formula; symmetry; system; theory; result
AgPdTe2; Pmma, No. 51; -; r2SCAN; "plasma frequency 4.48 eV; rms Fermi velocity 6.12 ×10⁵ m/s; resistivity times mean free path 16.2 ×10⁻¹⁶ Ω m²; lowest plasma frequency 3.76 eV; highest plasma frequency 5.04 eV; resistivity times mean free path along best axis 13.1 ×10⁻¹⁶ Ω m²"
Y3CuGeS7; P6_3, No. 173; V_{Cu} defect; HSE06; "transition level above valence band (+1/-1) 0.39 eV; transition level below conduction band (+1/-1) 2.47 eV"
CaCu2P2; I4/mmm; -; r2SCAN; volume 15.5 Å³/atom
RhMn3Te8; -; nanosheet; PBEsol; work function 4.71 eV
Cs2ZrSb2; Ibam, No. 72; -; r²SCAN+rVV10 shifted to the HSE06 gap; "refractive index at 589 nm (along a) 2.46; refractive index at 589 nm (along b) 2.48; refractive index at 589 nm (along c) 2.73"
BaMgB2O5; C2, No. 5; -0.5% (100) biaxial strain; SevenNet-0+D3(BJ) (machine-learned potential); lowest optical phonon at the zone centre (negative if imaginary) 109.5 cm⁻¹
Hf2TiN; P63/mmc; -; r2SCAN; net magnetic moment 0.00 μB/atom
BaMgF4 (barium magnesium tetrafluoride); Cmc2_1, No. 36; V_{F} defect, 4a site at (0, 0.48, 0.35); r²SCAN with HSE06 band edges; "unpaired electrons (charge +1) 0.00; unpaired electrons (charge 0) 1; unpaired electrons (charge -1) 0.00"